As2CaSi (space group I-42d) was studied in r2SCAN, where its formation energy equals -0.70 eV per atom. La2MnCuSi4 (space group Amm2) was studied in MS-B86bl (remark: doubtful: it includes the strain energy of another functional's geometry), where its formation energy equals -0.53 eV per atom. Within r2SCAN, Co3Ge (space group Cmcm) is found to have a formation energy of 0.01 eV per atom. In2Pt (space group Fm-3m) was studied in r2SCAN+rVV10, where its formation energy equals -0.59 eV per atom. C10H6CrO5 (space group P-1) was studied in r2SCAN+rVV10, where its formation energy equals -0.44 eV per atom. Within r2SCAN-L, AgAuCuIn (space group I-4m2) is found to have a formation energy of -0.04 eV per atom. Within r2SCAN+rVV10, Zn3TeSe2 (space group Cc) is found to have a formation energy of -0.72 eV per atom. Within r2SCAN, AlNTi3 (space group Pm-3m) is found to have a formation energy of -1.03 eV per atom. O14Sc3Ta2Y3 (space group C2) was studied in PBEsol, where its formation energy equals -3.44 eV per atom. D019 Co3Pt was studied in r2SCAN, where its formation energy equals -0.12 eV per atom. Within r2SCAN, C10H10AuN2S8 (space group P-1) (remark: doubtful: it includes the strain energy of another functional's geometry) is found to have a formation energy of -0.02 eV per atom. AtHYb (space group P4/nmm) was studied in r2SCAN+rVV10, where its formation energy equals -1.12 eV per atom. Nb5Si4Ta (space group P4/m) was studied in PET-OMat-S (machine-learned potential), where its formation energy equals -0.65 eV per atom. Ge6HfPd6 (space group P6/mmm) was studied in r2SCAN, where its formation energy equals -0.31 eV per atom. Ag2Cu3 (space group R-3m) was studied in LAK, where its formation energy equals 0.17 eV per atom. MoCr3Al2C2 (space group P3m1) was studied in PBEsol, where its formation energy equals -0.22 eV per atom. CuO4Rh2 (space group I4_1/amd) was studied in r2SCAN, where its formation energy equals -0.85 eV per atom. AuLaMgTe3 (space group P2_1/m) was studied in r2SCAN+rVV10, where its formation energy equals -1.10 eV per atom. Within r2SCAN+rVV10, AsBa6SSb2 (space group P2_1/c) is found to have a formation energy of -1.44 eV per atom. Within r2SCAN, Ga6MnRu5 (space group Immm) is found to have a formation energy of -0.38 eV per atom. AgCl3Co (space group Cmc2_1) was studied in r2SCAN+rVV10 (remark: not the ground state; doubtful: it includes the strain energy of another functional's geometry), where its formation energy equals -0.86 eV per atom. Within r2SCAN, AlSbTeZn (space group R3m) is found to have a formation energy of -0.41 eV per atom. Within r2SCAN+rVV10, H4LiN2Rb (space group Pnma) is found to have a formation energy of -0.54 eV per atom. Within r2SCAN, GaInN4Sc2 (space group Cm) is found to have a formation energy of -1.09 eV per atom.